At the r²SCAN level, NdMg2Ni in Cmcm shows a unit cell volume of 363.8 Å³ and a number of atoms in the cell of 16.